Computed values

crystal & symmetry & functional & N(E$_{F}$) including spin-orbit coupling [per eV per atom] \\
\hline
MnSe2I12 & C2/m & r2SCAN+U+rVV10 & 0.34 \\
Tb3Pt2Ga9 & Immm & r2SCAN meta-GGA & 0.28 \\